DFT results

Calculations on AlYO$_{3}$ [R$\bar{3}$c, no. 167] with DFT-r2SCAN yield a cell volume (hexagonal axes) of 302.7 Å³ and a number of atoms in the cell of 30.
With DFT-r2SCAN, we obtain for Tl$_{3}$AuBa [I4mm, no. 107] a cell volume of 303.5 Å³ and a number of atoms in the cell of 10.